First-principles data

Within r²SCAN+rVV10, Hg2TiTe4 (I-4) is found to have a conventional cell volume of 466.6 Å³ and a number of atoms in the cell of 14.
Mn2Co2Ni2SnGe (P-4m2) was studied in r2SCAN, where its conventional cell volume equals 100.5 Å³, its number of atoms in the cell equals 8 and its volume per atom equals 12.56 Å³.
Ni5HfO4(BO3)2 (Pnma) was studied in r²SCAN+U, where its conventional cell volume (72 atoms) equals 704.2 Å³.
Within PBEsol, Ni2RuTaO6 (R3) is found to have a conventional cell volume (hexagonal axes) of 307.2 Å³ and a number of formula units Z of 3.
Within optB86b-vdW, hexagonal close-packed platinum is found to have a conventional cell volume (2 atoms) of 30.99 Å³.
VMo2B2 (P4/mbm) was studied in LDA, where its conventional cell volume equals 104.7 Å³, its number of atoms in the cell equals 10 and its volume per atom equals 10.47 Å³.
Within r2SCAN, HoNi5Ge3 (Pnma) is found to have a conventional cell volume of 488.9 Å³, a number of atoms in the cell of 36 and a volume per atom of 13.58 Å³.
fcc lanthanum trihydride was studied in PBEsol, where its conventional cell volume equals 166.6 Å³, its number of formula units Z equals 4 and its volume per atom equals 10.41 Å³.